DFT results

Crystal & Space group & Case & Method & Wire-grid polarisation extinction ratio for 365 nm light [dB] & Wire-grid polarizer transmittance at 365 nm [%] \\
\hline
TaMo2Si6 & C222 & - & Meep, on r2SCAN & 50.3 & 58 \\
B2 CoGa & - & - & Meep, on r2SCAN & 17.1 & 67 \\
Nd$_4$Rh$_2$Hg$_5$ & P2/m, monoclinic & - & Meep, on r2SCAN & 22.9 & 65 \\
LiTaO$_2$ & P6$_3$/mmc, hexagonal & gap: G0W0, wavelength: 365, period: 100, width: 30, height: 150 & Meep, on r2SCAN with the gap of G0W0@r2SCAN & 8.5 & 83 \\
Cu$_3$MgV$_4$O$_{14}$ & P1, triclinic & - & Meep, on r2SCAN+U with the gap of HSE06 & 0.1 & 96 \\
Sc$_6$SbSe$_4$ & C2/m, monoclinic & - & Meep, on r2SCAN & 17.3 & 66 \\
TaWSe$_4$ & P$\bar{6}$m2, hexagonal & - & Meep, on r2SCAN & 22.0 & 69 \\
TaW$_2$GeSi$_5$ & I4mm, tetragonal & gap: HSE06, wavelength: 365, period: 100, width: 27, height: 150 & Meep, on r2SCAN & 57.3 & 65 \\